Computed values

Within r2SCAN+rVV10, orthorhombic B2 O6 U1 (space group Fmm2, No. 42) is found to have a ρ of 3.98 g/cm3 and an atomization energy per atom of 6.79 eV per atom. Measurements on B2 O6 U1 (C2/c) find a density of 5.1 g/cm³ (calculated from X-ray cell, X-ray diffraction).